DFT results

Q: What does r2SCAN + spin-orbit coupling give for In3CuP2Te2 (space group P-4m2) (remark: The undoped crystal's own electrons and holes change the coefficient by 10 μV/K or more up to 10¹⁹ per cm³ at 600 K and up to 10¹⁹ at 900 K, and the second set's often at heavier doping and lower temperature too. Those values, of which some even have their sign reversed, hang on the gap, and on giving electrons and holes the same relaxation time. r2SCAN usually makes a gap too narrow. HSE06 gives these bands a gap of 0.66 eV)?
A: The undoped conductivity over relaxation time (300 K) is 0.011 ×10¹⁸ per Ω m s, the undoped conductivity over relaxation time (600 K) is 0.27 ×10¹⁸ per Ω m s and the undoped conductivity over relaxation time (900 K) is 0.96 ×10¹⁸ per Ω m s.

Task: estimate the HSE06 + spin-orbit coupling result for HfCu2Ba2Se5 (space group C2/m).
Answer: undoped conductivity over relaxation time (best conducting, 600 K) 0.010 ×10¹⁸ per Ω m s and undoped conductivity over relaxation time (best conducting, 900 K) 0.18 ×10¹⁸ per Ω m s

Task: estimate the r2SCAN + spin-orbit coupling result for AgCdInSe3 (space group Cm) (remark: The undoped crystal's own electrons and holes change the coefficient by 10 μV/K or more up to 10¹⁸ per cm³ at 300 K, up to 10¹⁹ at 600 K and up to 10²⁰ at 900 K, and the second set's often at heavier doping and lower temperature too. Those values, of which some even have their sign reversed, hang on the gap, and on giving electrons and holes the same relaxation time. r2SCAN usually makes a gap too narrow. HSE06 gives these bands a gap of 0.71 eV).
Answer: undoped conductivity over relaxation time (300 K) 0.041 ×10¹⁸ per Ω m s, undoped conductivity over relaxation time (600 K) 0.59 ×10¹⁸ per Ω m s and undoped conductivity over relaxation time (900 K) 1.6 ×10¹⁸ per Ω m s

Task: estimate the HSE06 + spin-orbit coupling result for PbZnCa (space group P6_3mc).
Answer: undoped conductivity over relaxation time (a, 300 K) 81 ×10¹⁸ per Ω m s, undoped conductivity over relaxation time (a, 600 K) 84 ×10¹⁸ per Ω m s, undoped conductivity over relaxation time (a, 900 K) 88 ×10¹⁸ per Ω m s, undoped conductivity over relaxation time (c, 300 K) 35 ×10¹⁸ per Ω m s, undoped conductivity over relaxation time (c, 600 K) 37 ×10¹⁸ per Ω m s and undoped conductivity over relaxation time (c, 900 K) 39 ×10¹⁸ per Ω m s

Task: estimate the r2SCAN + spin-orbit coupling result for ordered Mg0.5Cd0.5GeAs2 (space group I-4) (remark: The undoped crystal's own electrons and holes change the coefficient by 10 μV/K or more up to 10¹⁸ per cm³ at 900 K, and the second set's often at heavier doping and lower temperature too. Those values hang on the gap, and on giving electrons and holes the same relaxation time. r2SCAN usually makes a gap too narrow. HSE06 gives these bands a gap of 1.10 eV).
Answer: undoped conductivity over relaxation time (a, 600 K) 0.0019 ×10¹⁸ per Ω m s, undoped conductivity over relaxation time (a, 900 K) 0.043 ×10¹⁸ per Ω m s, undoped conductivity over relaxation time (c, 600 K) 0.0020 ×10¹⁸ per Ω m s and undoped conductivity over relaxation time (c, 900 K) 0.043 ×10¹⁸ per Ω m s

Task: estimate the r2SCAN + spin-orbit coupling result for HgCdTe2 (space group I-42d) (remark: The undoped crystal's own electrons and holes change the coefficient by 10 μV/K or more up to 10¹⁸ per cm³ at 300 K, up to 10¹⁹ at 600 K and up to 10¹⁹ at 900 K, and the second set's often at heavier doping and lower temperature too. Those values, of which some even have their sign reversed, hang on the gap, and on giving electrons and holes the same relaxation time. r2SCAN usually makes a gap too narrow. HSE06 gives these bands a gap of 0.48 eV).
Answer: undoped conductivity over relaxation time (a, 300 K) 0.089 ×10¹⁸ per Ω m s, undoped conductivity over relaxation time (a, 600 K) 0.55 ×10¹⁸ per Ω m s, undoped conductivity over relaxation time (a, 900 K) 1.3 ×10¹⁸ per Ω m s, undoped conductivity over relaxation time (c, 300 K) 0.088 ×10¹⁸ per Ω m s, undoped conductivity over relaxation time (c, 600 K) 0.54 ×10¹⁸ per Ω m s and undoped conductivity over relaxation time (c, 900 K) 1.3 ×10¹⁸ per Ω m s

Task: estimate the HSE06 + spin-orbit coupling result for In2CdGeAs4 (space group I-42m).
Answer: undoped conductivity over relaxation time (300 K) 0.00015 ×10¹⁸ per Ω m s, undoped conductivity over relaxation time (600 K) 0.034 ×10¹⁸ per Ω m s and undoped conductivity over relaxation time (900 K) 0.26 ×10¹⁸ per Ω m s

Q: What does r2SCAN + spin-orbit coupling give for OsZrSi (space group Pnma) (remark: The undoped crystal's own electrons and holes change the coefficient by 10 μV/K or more up to 10²⁰ per cm³ at 300 K, up to 10²¹ at 600 K and up to 10²¹ at 900 K, and the second set's often at heavier doping and lower temperature too. Those values, of which some even have their sign reversed, hang on the overlap, and on giving electrons and holes the same relaxation time. HSE06 gives these bands a gap of 0.02 eV)?
A: The undoped conductivity over relaxation time (c, 300 K) is 28 ×10¹⁸ per Ω m s, the undoped conductivity over relaxation time (c, 600 K) is 32 ×10¹⁸ per Ω m s and the undoped conductivity over relaxation time (c, 900 K) is 40 ×10¹⁸ per Ω m s.

Q: What does r2SCAN + spin-orbit coupling give for As2Se3 (space group P-1)?
A: The undoped conductivity over relaxation time (900 K) is 0.0012 ×10¹⁸ per Ω m s.

Q: What does r2SCAN + spin-orbit coupling give for Sr2GeTe2S2 (space group P2_1/m) (remark: The undoped crystal's own electrons and holes change the coefficient by 10 μV/K or more up to 10¹⁸ per cm³ at 600 K and up to 10¹⁹ at 900 K, and the second set's often at heavier doping and lower temperature too. Those values hang on the gap, and on giving electrons and holes the same relaxation time. r2SCAN usually makes a gap too narrow. HSE06 gives these bands a gap of 0.99 eV)?
A: The undoped conductivity over relaxation time (300 K) is 1.1e-05 ×10¹⁸ per Ω m s, the undoped conductivity over relaxation time (600 K) is 0.011 ×10¹⁸ per Ω m s and the undoped conductivity over relaxation time (900 K) is 0.14 ×10¹⁸ per Ω m s.

Task: estimate the r2SCAN + spin-orbit coupling result for BaSrPdO3 (space group C2/m) (remark: The undoped crystal's own electrons and holes change the coefficient by 10 μV/K or more up to 10¹⁹ per cm³ at 600 K and up to 10²⁰ at 900 K, and the second set's often at heavier doping and lower temperature too. Those values, of which some even have their sign reversed, hang on the gap, and on giving electrons and holes the same relaxation time. r2SCAN usually makes a gap too narrow. HSE06 gives these bands a gap of 2.01 eV).
Answer: undoped conductivity over relaxation time (300 K) 0.00019 ×10¹⁸ per Ω m s, undoped conductivity over relaxation time (600 K) 0.11 ×10¹⁸ per Ω m s and undoped conductivity over relaxation time (900 K) 1.1 ×10¹⁸ per Ω m s

Q: What does HSE06 + spin-orbit coupling give for AuInO2 (space group R-3m)?
A: The undoped conductivity over relaxation time (a, 600 K) is 0.0013 ×10¹⁸ per Ω m s, the undoped conductivity over relaxation time (a, 900 K) is 0.050 ×10¹⁸ per Ω m s, the undoped conductivity over relaxation time (c, 600 K) is 0.00074 ×10¹⁸ per Ω m s and the undoped conductivity over relaxation time (c, 900 K) is 0.030 ×10¹⁸ per Ω m s.

Task: estimate the r2SCAN + spin-orbit coupling result for Ag3SbS4 (space group I-42m) (remark: The undoped crystal's own electrons and holes change the coefficient by 10 μV/K or more up to 10¹⁹ per cm³ at 600 K and up to 10¹⁹ at 900 K, and the second set's often at heavier doping and lower temperature too. Those values, of which some even have their sign reversed, hang on the gap, and on giving electrons and holes the same relaxation time. r2SCAN usually makes a gap too narrow. HSE06 gives these bands a gap of 1.16 eV).
Answer: undoped conductivity over relaxation time (a, 300 K) 0.00021 ×10¹⁸ per Ω m s, undoped conductivity over relaxation time (a, 600 K) 0.065 ×10¹⁸ per Ω m s, undoped conductivity over relaxation time (a, 900 K) 0.52 ×10¹⁸ per Ω m s, undoped conductivity over relaxation time (c, 300 K) 0.00020 ×10¹⁸ per Ω m s, undoped conductivity over relaxation time (c, 600 K) 0.063 ×10¹⁸ per Ω m s and undoped conductivity over relaxation time (c, 900 K) 0.51 ×10¹⁸ per Ω m s

Q: What does HSE06 + spin-orbit coupling give for YB4 (space group P4/mbm)?
A: The undoped conductivity over relaxation time (a, 300 K) is 170 ×10¹⁸ per Ω m s, the undoped conductivity over relaxation time (a, 600 K) is 170 ×10¹⁸ per Ω m s, the undoped conductivity over relaxation time (a, 900 K) is 170 ×10¹⁸ per Ω m s, the undoped conductivity over relaxation time (c, 300 K) is 370 ×10¹⁸ per Ω m s, the undoped conductivity over relaxation time (c, 600 K) is 370 ×10¹⁸ per Ω m s and the undoped conductivity over relaxation time (c, 900 K) is 380 ×10¹⁸ per Ω m s.

Q: What does HSE06 + spin-orbit coupling give for ordered CdTe0.8Se0.2 (space group P3m1)?
A: The undoped conductivity over relaxation time (a, 600 K) is 0.00043 ×10¹⁸ per Ω m s and the undoped conductivity over relaxation time (a, 900 K) is 0.014 ×10¹⁸ per Ω m s.

Q: What does r2SCAN + spin-orbit coupling give for ordered MoSe1.5S0.5 (space group P-6m2) (remark: The undoped crystal's own electrons and holes change the coefficient by 10 μV/K or more up to 10¹⁹ per cm³ at 600 K and up to 10¹⁹ at 900 K, and the second set's often at heavier doping and lower temperature too. Those values, of which some even have their sign reversed, hang on the gap, and on giving electrons and holes the same relaxation time. r2SCAN usually makes a gap too narrow)?
A: The undoped conductivity over relaxation time (300 K) is 0.00058 ×10¹⁸ per Ω m s, the undoped conductivity over relaxation time (600 K) is 0.078 ×10¹⁸ per Ω m s and the undoped conductivity over relaxation time (900 K) is 0.51 ×10¹⁸ per Ω m s.